We ran DFT (r2SCAN) on LiWO2(AsO4) [Pna21] and found that its hole polaron level above the VBM is 2.12 eV and its hole self-trapping energy is 0.819 eV. When LuYO2(O2) [Cm] is calculated with DFT (r2SCAN), the hole polaron level above the VBM is 1.87 eV and the hole self-trapping energy is 0.68 eV.